Simulation summary

At the DFT (r2SCAN) level, Fe in dilute solid solution in orthorhombic CoSe2 (Pnnm) (remark: it replaces Co; with a chemical potential of -1.01 eV for the replaced atom) shows a heat of solution from its element of -0.78 eV.
At the SOGGA level, In4GaAs3Sb2 (R3m) (+0.5% biaxial strain in the (11-20) plane) shows a lowest optical phonon at the zone centre (negative if imaginary) of 25.75 cm⁻¹.
At the r2SCAN+rVV10 level, In2TeSe4 (I4/m) shows an elastic constant (C11) of 51.6 GPa, an elastic constant (C12) of 3.1 GPa, an elastic constant (C13) of 11.3 GPa, an elastic constant (C33) of 80.0 GPa, an elastic constant (C44) of 13.1 GPa and an elastic constant (C66) of 17.0 GPa.
At the hybrid DFT (HSE06) level, Ba2MnSe4 (barium manganese selenide) (Pnma) shows a calculated gap of one spin of 2.99 eV.
According to DFT (r2SCAN), CuAsO4 (I41md) has a mean electron effective mass of 0.52 electron masses.
According to DFT (r2SCAN), Sc4CuZn2Al intermetallic (R-3m) has a unscreened plasma energy of free electrons of 3.85 eV, a least unscreened plasma energy over polarisations of 3.79 eV, a lowest plasmon of 13.47 eV, a sunlight absorbed by an opaque piece of 48 %, a daylight through a 10 nm film of 28 % and a width of hyperbolic range of 0.00 eV.
According to DFT (r2SCAN), Ta2Fe3Al intermetallic (P63/mmc) has a states at Fermi level with spin-orbit coupling of 0.50 per eV per atom and a cohesive energy with spin-orbit coupling of 5.65 eV/atom.
According to r2SCAN+rVV10, Nb5Sb4 (niobium antimonide) (I4/m) has a net magnetic moment of 0.0 μB per atom.
At the r2SCAN+rVV10 level, Cs2RbInBi2 intermetallic (Ibam) shows an electrons per atom (filled shells, In 5p) of 1.9, an electrons per atom (filled shells, Bi 6s) of 1.7, a band centre from the valence band top (filled shells, Bi 6s) of -9.84 eV, an electrons per atom (filled shells, Bi 6p) of 4.1 and a band centre from the valence band top (filled shells, Bi 6p) of -1.00 eV.
According to N12, La2Co2PbSi (P4mm) has a calculated band gap of 0.0 eV.
At the DFT (r2SCAN) level, Hf3Rh2PdAl3 intermetallic (P-62m) shows a states at Fermi level with spin-orbit coupling of 0.45 per eV per atom.
At the DFT (r2SCAN) level, LaRhIrO6 (P-31c) shows a vibrational free energy (50 K) of 65 meV/atom, a vibrational free energy (100 K) of 63 meV/atom, a vibrational free energy (200 K) of 52 meV/atom, a vibrational free energy (298 K) of 35 meV/atom, a vibrational free energy (600 K) of -56 meV/atom and a vibrational free energy (1000 K) of -231 meV/atom.